Calculated properties

Formula & Space group & Functional & Result \\
\hline
GaRuCoHf & F-43m & DFT (r2SCAN) & solar absorptance αs (opaque) 48 %; VLT (10 nm film) 26 %; average interband dielectric loss factor ε″ over the 800–2500 nm band 29 \\
AgSrAs & P-62m & DFT (r2SCAN) & solar absorptance αs (opaque) 62 %; VLT (10 nm film) 37 %; spectral width of the indefinite-permittivity range 0.00 eV; average interband dielectric loss factor ε″ over the 800–2500 nm band 3.9 \\
SrPb2Sb2 & R-3m & r²SCAN+rVV10 & solar absorptance αs (opaque) 51 %; VLT (10 nm film) 17 %; spectral width of the indefinite-permittivity range 0.00 eV; average interband dielectric loss factor ε″ over the 800–2500 nm band 6.1 \\
InSr2LiGe2 & Pnma & DFT (r2SCAN) & solar absorptance αs (opaque) 50 %; VLT (10 nm film) 17 %; spectral width of the indefinite-permittivity range 0.00 eV; average interband dielectric loss factor ε″ over the 800–2500 nm band 7.2 \\
BaMgAs2 & Fmm2 & r²SCAN+rVV10 & solar absorptance αs (opaque) 67 %; VLT (10 nm film) 64 %; spectral width of the indefinite-permittivity range 0.00 eV; average interband dielectric loss factor ε″ over the 800–2500 nm band 8.1 \\
EuRa2TeO6 & Fm-3m & DFT (r2SCAN) & solar absorptance αs (opaque) 87 %; VLT (10 nm film) 94 %; average interband dielectric loss factor ε″ over the 800–2500 nm band 3.4 \\
PrYbSe3 & Cmcm & r²SCAN+rVV10 & solar absorptance αs (opaque) 76 %; VLT (10 nm film) 72 %; spectral width of the indefinite-permittivity range 0.00 eV; average interband dielectric loss factor ε″ over the 800–2500 nm band 5.8 \\
AgHg2GaSe4 & I-42m & r²SCAN+rVV10 & solar absorptance αs (opaque) 71 %; VLT (10 nm film) 47 %; spectral width of the indefinite-permittivity range 0.00 eV; average interband dielectric loss factor ε″ over the 800–2500 nm band 2.7 \\